{"formula": "α-dicobalt silicide", "case": "(001) face, terminated by Co over Si", "xc": "r²SCAN", "half the trace of the surface stress tensor (tensile positive) [N/m]": 3.0}
{"formula": "Mg4Se3S", "sg": "Pmn2_1, no. 31", "case": "(110) face, terminated by MgS over MgSe", "xc": "r2SCAN+rVV10", "half the trace of the surface stress tensor (tensile positive) [N/m]": 0.0}
{"formula": "zinc(II) fluoride", "sg": "Pbcn, no. 60", "case": "(011) face, terminated by F over Zn", "xc": "r²SCAN", "half the trace of the surface stress tensor (tensile positive) [N/m]": 0.2}
{"formula": "SrInSn", "sg": "P63/mmc", "case": "(10-14) surface, ending in In over Sn, Sn, In and 4 Sr", "xc": "r²SCAN", "half the trace of the surface stress tensor (tensile positive) [N/m]": 0.9}
{"formula": "Tm2Mo3Si4", "sg": "P21/c", "case": "(100) surface, ending in Si over Tm", "xc": "r²SCAN", "half the trace of the surface stress tensor (tensile positive) [N/m]": 2.3}
{"formula": "γ′-Ni3Ga", "case": "(111) face, terminated by Ni3Ga over Ni3Ga", "xc": "r²SCAN", "half the trace of the surface stress tensor (tensile positive) [N/m]": 2.4}
{"formula": "Tl5Se2I", "sg": "I4/mcm, no. 140", "case": "(001) face, terminated by half a layer of I over 2 Tl", "xc": "r2SCAN+rVV10", "half the trace of the surface stress tensor (tensile positive) [N/m]": 0.2}
{"formula": "ZnIn4Ga", "sg": "I422, no. 97", "case": "(110) face, terminated by half a layer of In over In", "xc": "r²SCAN", "half the trace of the surface stress tensor (tensile positive) [N/m]": 0.7}
{"formula": "LaGe5", "sg": "Immm, no. 71", "case": "(001) face, terminated by 2 Ge over LaGe", "xc": "r²SCAN", "half the trace of the surface stress tensor (tensile positive) [N/m]": 0.7}
{"formula": "Co3B", "sg": "Pnma", "case": "(110) surface, ending in CoB over 4 Co", "xc": "r²SCAN", "half the trace of the surface stress tensor (tensile positive) [N/m]": 2.8}
{"formula": "CaRh2Si2", "sg": "I4/mmm, no. 139", "case": "(001) face, terminated by half a layer of Ca over Si", "xc": "r²SCAN", "half the trace of the surface stress tensor (tensile positive) [N/m]": 0.3}
{"formula": "In2SnSe4", "sg": "C2/m", "case": "(001) surface, ending in half a plane of SnSe2 over In", "xc": "r2SCAN+rVV10", "half the trace of the surface stress tensor (tensile positive) [N/m]": 0.6}
{"formula": "antiperovskite Sr3PbO", "case": "(110) face, terminated by half a layer of Sr over SrPbO", "xc": "r2SCAN+rVV10", "half the trace of the surface stress tensor (tensile positive) [N/m]": 0.4}
{"formula": "Ga4NbO8", "sg": "C2/m, no. 12", "case": "(20-1) face, terminated by O over Ga", "xc": "r²SCAN", "half the trace of the surface stress tensor (tensile positive) [N/m]": 1.7}
{"formula": "bismuth nickel oxide", "sg": "P2_1/m, no. 11", "case": "(121) face, terminated by 3 O over O", "xc": "r2SCAN+U", "half the trace of the surface stress tensor (tensile positive) [N/m]": 1.0}
{"formula": "Sc7Te", "sg": "Cmcm, no. 63", "case": "(010) face, terminated by 2 Sc over Sc2Te", "xc": "r²SCAN", "half the trace of the surface stress tensor (tensile positive) [N/m]": 0.7}
{"formula": "TiV2N", "sg": "P4/nmm, no. 129", "case": "(101) face, terminated by TiV over N", "xc": "r²SCAN", "half the trace of the surface stress tensor (tensile positive) [N/m]": 1.1}
{"formula": "TbAuGe", "sg": "P6_3mc, no. 186", "case": "(10-10) face, terminated by half a layer of Tb over AuGe", "xc": "r²SCAN", "half the trace of the surface stress tensor (tensile positive) [N/m]": -0.9}
{"formula": "Y3Co2Ge3", "sg": "Cmcm, no. 63", "case": "(100) face, terminated by Y3Co2Ge3 over Y3Co2Ge3", "xc": "r²SCAN", "half the trace of the surface stress tensor (tensile positive) [N/m]": 1.2}
{"formula": "B2 indium(II) telluride", "case": "(210) face, terminated by half a layer of Te over In", "xc": "r2SCAN+rVV10", "half the trace of the surface stress tensor (tensile positive) [N/m]": 1.0}
{"formula": "CaAuSb", "sg": "P6_3/mmc, no. 194", "case": "(10-12) face, terminated by AuSb over 2 Ca", "xc": "r²SCAN", "half the trace of the surface stress tensor (tensile positive) [N/m]": 1.0}
{"formula": "MnFe(PO4)2", "sg": "Pmn2_1, no. 31", "case": "(100) face, terminated by 2 O over MnFeP2O4", "xc": "r2SCAN+U", "half the trace of the surface stress tensor (tensile positive) [N/m]": -0.2}
{"formula": "CoTi2S4", "sg": "C2/m, no. 12", "case": "(100) face, terminated by half a layer of Co over 2 S", "xc": "r²SCAN", "half the trace of the surface stress tensor (tensile positive) [N/m]": -0.7}
{"formula": "half-Heusler MgPtSb", "case": "(100) face, terminated by half a layer of Pt over MgSb", "xc": "r²SCAN", "half the trace of the surface stress tensor (tensile positive) [N/m]": 0.2}